{"compound": "tetragonal Sr2CoO3F", "space_group": "P4/nmm", "method": "r²SCAN", "cell volume [Å³]": 191.8, "number of formula units Z": 2}
{"compound": "trigonal Hf6BiN2", "space_group": "P-31m", "method": "r²SCAN", "cell volume [Å³]": 344.5, "number of atoms in the cell": 18}
{"compound": "tetragonal ScMn2Ni9", "space_group": "P4/mmm", "method": "r²SCAN", "cell volume (Z = 1) [Å³]": 139.1, "volume per atom [Å³]": 11.59}
{"compound": "orthorhombic Zr2Cu", "space_group": "Fddd", "method": "r²SCAN", "cell volume [Å³]": 915.8, "number of atoms in the cell": 48}